1. CaNi3ZnAl (space group P2/m): vdW-DF volume of the unit cell 93.94 Å³, number of formula units Z 1
2. MgPd<sub>14</sub>Sn (space group P4/mmm, #123): DFT-r2SCAN volume of the unit cell 243.7 Å³, number of formula units Z 1, volume per atom 15.23 Å³